Calculated properties

Task: estimate the r2SCAN+rVV10 result for SnGeBr$_4$ [Pnna, orthorhombic].
Answer: magnetic moment 0.00 μB per formula unit